Simulation summary

Bi3Sb (space group R3m) was studied in r2SCAN+rVV10, where its plasmonic figure of merit −ε′/ε″ at 633 nm equals 0.37, its solar absorptance α_s (opaque) equals 26 %, its luminous transmittance of a 10 nm thick film equals 9 %, its spectral extent of optical hyperbolicity equals 0.00 eV and its ⟨ε_2^inter⟩ (800–2500 nm) equals 73.